Simulation summary

SnCdS (space group Pmn21, no. 31) | r²SCAN+rVV10 | net spin moment 0.00 μ_B/atom
Ru2VHf (space group Fm-3m, no. 225) | r2SCAN | free-carrier plasma energy without interband screening 3.42 eV | energy of the lowest-lying plasmon 10.64 eV | percentage of solar radiation absorbed by an opaque slab 41 % | light transmittance τv of a 10 nm layer 12 % | mean ε2 over 800–2500 nm (interband only, no Drude term) 37